First-principles data

- Rb2ScSi4O10F (I4/m, #87), conduction electrons: r²SCAN + spin-orbit coupling absolute Seebeck coefficient S(T = 300 K) at doping level N = 1e+18 cm⁻³ -407 uV/K, absolute Seebeck coefficient S(T = 300 K) at doping level N = 1e+19 cm⁻³ -216 uV/K, absolute Seebeck coefficient S(T = 300 K) at doping level N = 1e+20 cm⁻³ -68 uV/K, absolute Seebeck coefficient S(T = 300 K) at doping level N = 1e+21 cm⁻³ -50 uV/K
- MgHgS2 (R3m, #160), free holes: r²SCAN + spin-orbit coupling (remark: The undoped crystal's own electrons and holes change the coefficient by 10 μV/K or more up to 10¹⁸ per cm³ at 900 K, and the second set's often at heavier doping and lower temperature too. Those values hang on the gap, and on giving electrons and holes the same relaxation time. r2SCAN usually makes a gap too narrow. HSE06 gives these bands a gap of 1.68 eV) absolute Seebeck coefficient S(T = 300 K) at doping level N = 1e+18 cm⁻³ 586 uV/K, absolute Seebeck coefficient S(T = 300 K) at doping level N = 1e+19 cm⁻³ 390 uV/K, absolute Seebeck coefficient S(T = 300 K) at doping level N = 1e+20 cm⁻³ 203 uV/K, absolute Seebeck coefficient S(T = 300 K) at doping level N = 1e+21 cm⁻³ 58 uV/K
- norsethite BaMg(CO3)2 (R-3m, #166), free holes: r²SCAN + spin-orbit coupling absolute Seebeck coefficient S(T = 300 K) at doping level N = 1e+18 cm⁻³ 605 uV/K, absolute Seebeck coefficient S(T = 300 K) at doping level N = 1e+19 cm⁻³ 407 uV/K, absolute Seebeck coefficient S(T = 300 K) at doping level N = 1e+20 cm⁻³ 217 uV/K, absolute Seebeck coefficient S(T = 300 K) at doping level N = 1e+21 cm⁻³ 66 uV/K
- HgSnS (P3m1), holes: HSE06 + spin-orbit coupling absolute Seebeck coefficient S(T = 300 K) at doping level N = 1e+18 cm⁻³ 522 uV/K, absolute Seebeck coefficient S(T = 300 K) at doping level N = 1e+19 cm⁻³ 324 uV/K, absolute Seebeck coefficient S(T = 300 K) at doping level N = 1e+20 cm⁻³ 135 uV/K, absolute Seebeck coefficient S(T = 300 K) at doping level N = 1e+21 cm⁻³ 27 uV/K
- Hf2N2S (P-3m1, #164), free holes: HSE06 + spin-orbit coupling absolute Seebeck coefficient S(T = 300 K) at doping level N = 1e+18 cm⁻³ 389 uV/K, absolute Seebeck coefficient S(T = 300 K) at doping level N = 1e+19 cm⁻³ 201 uV/K, absolute Seebeck coefficient S(T = 300 K) at doping level N = 1e+20 cm⁻³ 67 uV/K
- kappa-Al2O3, free holes: HSE06 + spin-orbit coupling (remark: The holes are so heavy that they may hop rather than move in bands, which the calculation assumes) absolute Seebeck coefficient S(T = 300 K) at doping level N = 1e+18 cm⁻³ 787 uV/K, absolute Seebeck coefficient S(T = 300 K) at doping level N = 1e+19 cm⁻³ 589 uV/K, absolute Seebeck coefficient S(T = 300 K) at doping level N = 1e+20 cm⁻³ 391 uV/K, absolute Seebeck coefficient S(T = 300 K) at doping level N = 1e+21 cm⁻³ 196 uV/K
- La3SbO7 (Cmcm, #63), conduction electrons: HSE06 + spin-orbit coupling absolute Seebeck coefficient S(T = 300 K) at doping level N = 1e+18 cm⁻³ -422 uV/K, absolute Seebeck coefficient S(T = 300 K) at doping level N = 1e+19 cm⁻³ -230 uV/K, absolute Seebeck coefficient S(T = 300 K) at doping level N = 1e+20 cm⁻³ -78 uV/K
- Be2Ge2As3P (C2, #5), free holes: HSE06 + spin-orbit coupling absolute Seebeck coefficient S(T = 300 K) at doping level N = 1e+18 cm⁻³ 391 uV/K, absolute Seebeck coefficient S(T = 300 K) at doping level N = 1e+19 cm⁻³ 217 uV/K, absolute Seebeck coefficient S(T = 300 K) at doping level N = 1e+20 cm⁻³ 99 uV/K, absolute Seebeck coefficient S(T = 300 K) at doping level N = 1e+21 cm⁻³ 35 uV/K
- Zn3Ti2O7 (Cmc21), electrons: HSE06 + spin-orbit coupling absolute Seebeck coefficient S(T = 300 K) at doping level N = 1e+18 cm⁻³ -676 uV/K, absolute Seebeck coefficient S(T = 300 K) at doping level N = 1e+19 cm⁻³ -479 uV/K, absolute Seebeck coefficient S(T = 300 K) at doping level N = 1e+20 cm⁻³ -288 uV/K, absolute Seebeck coefficient S(T = 300 K) at doping level N = 1e+21 cm⁻³ -140 uV/K
- K2TiF6 (P63mc, #186), conduction electrons: HSE06 + spin-orbit coupling (remark: The electrons are so heavy that they may hop rather than move in bands, which the calculation assumes) absolute Seebeck coefficient S(T = 300 K) at doping level N = 1e+18 cm⁻³ -910 uV/K, absolute Seebeck coefficient S(T = 300 K) at doping level N = 1e+19 cm⁻³ -711 uV/K, absolute Seebeck coefficient S(T = 300 K) at doping level N = 1e+20 cm⁻³ -513 uV/K, absolute Seebeck coefficient S(T = 300 K) at doping level N = 1e+21 cm⁻³ -313 uV/K
- BeGeN2 (I-42d, #122), conduction electrons: r²SCAN + spin-orbit coupling absolute Seebeck coefficient S(T = 300 K) at doping level N = 1e+18 cm⁻³ -450 uV/K, absolute Seebeck coefficient S(T = 300 K) at doping level N = 1e+19 cm⁻³ -258 uV/K, absolute Seebeck coefficient S(T = 300 K) at doping level N = 1e+20 cm⁻³ -103 uV/K, absolute Seebeck coefficient S(T = 300 K) at doping level N = 1e+21 cm⁻³ -29 uV/K
- Ag2HgSnTe2Se2 (Fmm2, #42), conduction electrons: r²SCAN + spin-orbit coupling (remark: The undoped crystal's own electrons and holes change the coefficient by 10 μV/K or more up to 10¹⁹ per cm³ at 300 K, up to 10¹⁹ at 600 K and up to 10²⁰ at 900 K, and the second set's often at heavier doping and lower temperature too. Those values hang on the overlap, and on giving electrons and holes the same relaxation time. r2SCAN can close a real gap. HSE06 gives these bands a gap of 0.12 eV) absolute Seebeck coefficient S(T = 300 K) at doping level N = 1e+18 cm⁻³ -43 uV/K, absolute Seebeck coefficient S(T = 300 K) at doping level N = 1e+19 cm⁻³ -112 uV/K, absolute Seebeck coefficient S(T = 300 K) at doping level N = 1e+20 cm⁻³ -45 uV/K
- LiTa3O8 (C2/c, #15), conduction electrons: r²SCAN + spin-orbit coupling absolute Seebeck coefficient S(T = 300 K) at doping level N = 1e+18 cm⁻³ -603 uV/K, absolute Seebeck coefficient S(T = 300 K) at doping level N = 1e+19 cm⁻³ -406 uV/K, absolute Seebeck coefficient S(T = 300 K) at doping level N = 1e+20 cm⁻³ -214 uV/K, absolute Seebeck coefficient S(T = 300 K) at doping level N = 1e+21 cm⁻³ -62 uV/K
- Bi2Sn3Te2S4 (R-3m, #166), free holes: r²SCAN + spin-orbit coupling (remark: The undoped crystal's own electrons and holes change the coefficient by 10 μV/K or more up to 10¹⁹ per cm³ at 300 K, up to 10²⁰ at 600 K and up to 10²⁰ at 900 K, and the second set's often at heavier doping and lower temperature too. Those values hang on the gap, and on giving electrons and holes the same relaxation time. r2SCAN usually makes a gap too narrow. HSE06 gives these bands a gap of 0.12 eV) absolute Seebeck coefficient S(T = 300 K) at doping level N = 1e+18 cm⁻³ 83 uV/K, absolute Seebeck coefficient S(T = 300 K) at doping level N = 1e+19 cm⁻³ 206 uV/K, absolute Seebeck coefficient S(T = 300 K) at doping level N = 1e+20 cm⁻³ 136 uV/K, absolute Seebeck coefficient S(T = 300 K) at doping level N = 1e+21 cm⁻³ 27 uV/K
- GeB4O7 (Pmn21, #31), conduction electrons: HSE06 + spin-orbit coupling absolute Seebeck coefficient S(T = 300 K) at doping level N = 1e+18 cm⁻³ -471 uV/K, absolute Seebeck coefficient S(T = 300 K) at doping level N = 1e+19 cm⁻³ -276 uV/K, absolute Seebeck coefficient S(T = 300 K) at doping level N = 1e+20 cm⁻³ -111 uV/K, absolute Seebeck coefficient S(T = 300 K) at doping level N = 1e+21 cm⁻³ -21 uV/K
- LiOH·H2O (C2/m, #12), conduction electrons: HSE06 + spin-orbit coupling absolute Seebeck coefficient S(T = 300 K) at doping level N = 1e+18 cm⁻³ -419 uV/K, absolute Seebeck coefficient S(T = 300 K) at doping level N = 1e+19 cm⁻³ -227 uV/K, absolute Seebeck coefficient S(T = 300 K) at doping level N = 1e+20 cm⁻³ -76 uV/K